DFT results

CrBr₂ (No. 12), at 300 K by r2SCAN+U+rVV10 -> median free path (heat carriers) 20 nm, median speed (heat carriers) 2.0 km/s, median lifetime (heat carriers) 9.0 ps
Ba₄Sn₃O₁₀ (No. 139), at 300 K by r²SCAN -> median free path (heat carriers) 23 nm, median speed (heat carriers) 2.9 km/s, median lifetime (heat carriers) 8.5 ps